First-principles data

Formula  Space group  Theory  Result
Rh4Ni  I4/m  SevenNet-l3i5 (machine-learned potential)  unit cell volume 137.3 Å³; number of atoms in the cell 10
rhombohedral Sb2Se3  R-3m  LDA  unit cell volume (hexagonal axes) 383.9 Å³; number of atoms in the cell 15
orthorhombic AlCuAg  Imma, #74  PET-OMAD-S (machine-learned potential)  unit cell volume (12 atoms) 171.9 Å³; volume per atom 14.33 Å³
tetragonal Zn4Cu4Au  I4/mmm, #139  PBEsol  unit cell volume (18 atoms) 232.8 Å³
hcp magnesium  P63/mmc, #194  PBE+D3(BJ)  unit cell volume 44.42 Å³; number of atoms in the cell 2
triclinic C14H14N2O3  P-1, #2  r²SCAN+rVV10  unit cell volume 567.6 Å³; number of atoms in the cell 66; volume per atom 8.600 Å³
rhombohedral VTi4C5  R-3m, #166  PBEsol  unit cell volume (hexagonal axes, 30 atoms) 289.1 Å³; volume per atom 9.635 Å³
D019 GaTi3  P63/mmc, #194  PBEsol  unit cell volume (Z = 2) 126.1 Å³
orthorhombic Ga2SeTe2  Imm2, #44  PBEsol  unit cell volume (Z = 2) 288.4 Å³
AlSnGe2C3N  Pm  LDA  unit cell volume 99.10 Å³; number of atoms in the cell 8
orthorhombic InPd2RuMg3Ge2  Amm2, #38  SOGGA  unit cell volume 295.7 Å³; number of formula units Z 2
monoclinic UHo2Tl2Se6  C2/m, #12  r²SCAN+rVV10  unit cell volume (22 atoms) 675.0 Å³
orthorhombic GeSi5  C222, #21  r2SCAN  unit cell volume (24 atoms) 491.8 Å³
monoclinic Tl2K3CsBr6  C2/m, #12  r²SCAN+rVV10  unit cell volume 893.5 Å³; number of formula units Z 2
trigonal ordered Sc0.5Ga0.5N  P-3m1, #164  PET-OMat-S (machine-learned potential)  unit cell volume (12 atoms) 128.0 Å³
trigonal NaKPH  P3m1, #156  r²SCAN+D3(BJ)-ATM  unit cell volume 89.64 Å³; number of formula units Z 1; volume per atom 22.41 Å³
tetragonal GaMg2CuS4  I-42m, #121  PBEsol  unit cell volume (Z = 2) 325.2 Å³
orthorhombic Ca3BaTe4  Cmmm, #65  r2SCAN  unit cell volume 565.9 Å³; number of formula units Z 2; volume per atom 35.37 Å³
rhombohedral Y3Te4  R-3m, #166  PBE  unit cell volume (hexagonal axes, Z = 3) 721.1 Å³; volume per atom 34.34 Å³
orthorhombic Mo2W  Fmmm, #69  PET-MAD-S 1.6 (machine-learned potential)  unit cell volume 190.5 Å³; number of formula units Z 4
hexagonal CdSHBr  P63mc, #186  r²SCAN+rVV10  unit cell volume (8 atoms) 172.6 Å³; volume per atom 21.58 Å³
LiAgPbSiS4  I-4  HSE06+D3  unit cell volume 317.6 Å³; number of formula units Z 2
tetragonal In2Y  I41/amd, #141  r2SCAN  unit cell volume 609.8 Å³; number of formula units Z 8
monoclinic Mg2SO4  P2/c, #13  MACE-MPA-0+D3(BJ) (machine-learned potential)  unit cell volume 204.6 Å³; number of formula units Z 2